Simulation summary

Task: estimate the HSE06 result for Co2Fe2Ni3 [Cm] (using the Co2Pd2Ni3 cell parameters).
Answer: magnetic moment 1.87 μB/atom

Task: estimate the r2SCAN result for CoPdIn2 [P4/mmm].
Answer: quadrupole coupling size (Pd) 8.02 MHz, highest NQR line (Pd) 2.41 MHz, field gradient Vzz (In) 0.57 ×10²¹ V/m², field gradient's asymmetry (In) 0.00, quadrupole coupling size (In) 10.6 MHz and highest NQR line (In) 1.76 MHz

Task: estimate the PET-OMAD-S (machine-learned potential) result for BaCuZn2 [R-3m].
Answer: lowest optical phonon at the zone centre (negative if imaginary) 56.28 cm⁻¹

Task: estimate the r2SCAN+rVV10 result for Ge5AsTe4 [I4/mmm].
Answer: absorption of a small sphere in water (400 to 700 nm) 6.2 μm²/μm³ and absorption of a small sphere in water (700 to 1350 nm) 1.2 μm²/μm³

Task: estimate the r2SCAN+rVV10 shifted to the HSE06 gap result for C8H6AgNO2 [P2_1/c].
Answer: onset of direct absorption at 1 per μm 3.51 eV, calculated onset above band gap 0.12 eV, direct absorption at 589 nm 0.00 per μm and efficiency of an ideal solar cell 0.5 μm thick by direct absorption 1.2 %

Q: What does HSE06 give for ZnC4N6 [Pnma]?
A: The calculated band gap is 6.10 eV.

Q: What does r2SCAN give for Zr3ZnC [Cmmm]?
A: The plasma frequency is 3.10 eV, the rms Fermi velocity is 3.53 ×10⁵ m/s, the resistivity times mean free path is 19.6 ×10⁻¹⁶ Ω m², the lowest plasma frequency is 2.01 eV, the highest plasma frequency is 4.39 eV and the resistivity times mean free path along best axis is 10.7 ×10⁻¹⁶ Ω m².

Task: estimate the r2SCAN+rVV10 result for K5AgO2Se [P4/mmm].
Answer: formation energy -1.17 eV/atom

Task: estimate the r2SCAN result for MnFe3PtPd [Pmm2] (remark: doubtful).
Answer: formation energy -0.14 eV/atom

Task: estimate the r2SCAN+rVV10 result for Au2SnBi [R3m].
Answer: calculated band gap 0.00 eV

Task: estimate the r2SCAN+rVV10 result for C3H3IO2 [Cmce] (P = 1.5 GPa).
Answer: calculated smallest direct gap 2.634 eV

Task: estimate the HSE06 result for Cd6S2Se3Te [Cm] (biaxially strained by -1.6% in the (001) plane).
Answer: longest distance from Se to its first shell of neighbours 2.683 Å and strain normal to the (001) plane 1.841 %

Task: estimate the r2SCAN result for TaNbPt3 [Cmcm].
Answer: lowest optical phonon at the zone centre (negative if imaginary) 65.70 cm⁻¹

Q: What does HSE06 give for the (010) face of Ti6VRh5 [Cmmm] (12.9 Å thick)?
A: The density of states within about 0.2 eV of the Fermi level is 0.498 states/eV per atom.

Task: estimate the r2SCAN result for the (10-11) face of Mg3Au [P-3c1] (outermost layer Au, subsurface Mg and, on the other side, outermost layer Mg, subsurface MgAu).
Answer: mean surface energy 1.03 J/m² and mean tensile surface stress averaged over directions 0.4 N/m

Task: estimate the r2SCAN+rVV10 shifted to the HSE06 gap result for SnGeTe2 [R-3m].
Answer: calculated onset above band gap 0.05 eV, onset of direct absorption at 10 per μm 0.83 eV, direct absorption at 589 nm 160 per μm and efficiency of an ideal solar cell 0.5 μm thick by direct absorption 11.2 %

Task: estimate the r2SCAN (on a learned potential's structures, which DFT didn't relax again where its forces were small, with any size correction from that potential's own relaxations) result for La3GaO6 [Cmc2_1] (ion: Cu, by: interstitial, directions: 1).
Answer: migration barrier for interstitial Cu along the easiest path 0.27 eV

Q: What does r2SCAN+rVV10 give for GaSe monolayer in contact with Al (111)?
A: The unrelaxed work of separation is 0.310 J/m², the spacing is 3.395 Å and the work function of the contact is 4.066 eV.

Task: estimate the r2SCAN result for Ni6Ir2Ga [P-1].
Answer: magnetisation 0.45 T and spin polarisation at Fermi level -36 %

Task: estimate the PBEsol result for Ba4CaSe5 [R-3m] (+2.25% shear strain between [0001] and [1-100]).
Answer: lowest optical phonon at the zone centre (negative if imaginary) 40.35 cm⁻¹, mean electronic relative permittivity 5.636 and long-wavelength refractive index (mean over directions) 2.374

Task: estimate the r2SCAN result for ThFe4P12 [Im-3].
Answer: energy above hull 0.0 meV/atom, cohesive energy 4.44 eV/atom, density 5.83 g/cm³ and formation energy with spin-orbit coupling -0.603 eV/atom

Task: estimate the HSE06 result for Li2Sr2Al(PO4)3 [P2_1/c].
Answer: calculated least direct gap 7.42 eV and calculated band gap with spin-orbit coupling 7.42 eV

Task: estimate the r2SCAN result for crystalline Ta3MoN4 on amorphous Al2O3 with 2 O/nm² between them (remark: a learned potential made the glass; this method failed its lab check).
Answer: effective work function 5.709 eV

Task: estimate the PBEsol result for NiSi [Pmmn] (under +1.5% shear between [010] and [100]).
Answer: lowest optical phonon at the zone centre (negative if imaginary) 179.8 cm⁻¹

Q: What does r2SCAN give for the (110) face of CsBeAsO4 [Pna2_1] (outermost layer a half layer of O, subsurface 2 Cs)?
A: The surface energy is 0.38 J/m2.

Task: estimate the r2SCAN result for beta-AlF3.
Answer: rms displacement at 298 K (Al, a) 0.064 Å, rms displacement at 298 K (Al, b) 0.064 Å, rms displacement at 298 K (Al, c) 0.062 Å, rms displacement at 298 K (F, a) 0.089 Å, rms displacement at 298 K (F, b) 0.089 Å and rms displacement at 298 K (F, c) 0.091 Å

Q: What does r2SCAN+rVV10 shifted to the HSE06 gap give for fülöppite Pb3Sb8S15?
A: The refractive index at long wavelengths is 3.12, the electronic permittivity is 9.72, the refractive index at 589 nm is 3.66, the birefringence at long wavelengths is 0.373, the birefringence at 589 nm is 0.623 and the onset of direct absorption at 1 per μm is 2.34 eV.

Task: estimate the r2SCAN+U result for the (10-11) surface of Fe2BP3O12 [P63/m] (ending in O (out of FePO2) over O, FePO (out of FePO2) and O).
Answer: outer atoms move out from slab middle (O) -0.83 Å

Q: What does r2SCAN give for Y3Os4Si12 [Cmce] (remark: metallic, and in good metals electrons carry most of the heat)?
A: The bulk over shear modulus is 1.57, the longitudinal sound speed is 6.50 km/s, the transverse sound speed is 3.82 km/s, the mean sound speed is 4.23 km/s, the Debye temperature is 499 K and the minimum lattice thermal conductivity is 1.2 W/(m K).

Task: estimate the WC result for RbKHgSb [P-3m1] (remark: doubtful: it includes the strain energy of another functional's geometry).
Answer: energy relative to the P-6m2 structure -3.71 meV/atom

Task: estimate the r2SCAN with HSE06 band edges result for a substitutional Cr impurity at the Zn site in Ba2ZnO3 [C2/c].
Answer: zero phonon line (hole capture at charge +1) 2.62 eV, relaxation energy (hole capture at charge +1) 1.29 eV, mean phonon energy (hole capture at charge +1) 61 meV, lower bound on the Huang Rhys factor (hole capture at charge +1) 21.2, classical barrier to nonradiative capture (hole capture at charge +1) 0.34 eV and emission peak if radiative (hole capture at charge +1) 1.33 eV

Experiment gives Au on ZnSe a Schottky barrier for electrons of 1.36 eV (300 K, n-type) and a Schottky barrier for holes of 1.34 eV (interface Fermi level relative to valence band maximum).
Task: estimate the r2SCAN+rVV10 with HSE06 band edges result for Au (111) on top of ZnSe (111)B, fit 4 (remark: this method failed a lab check: a barrier's change between two metals on one substrate).
Answer: electron barrier 1.42 eV and hole barrier 0.921 eV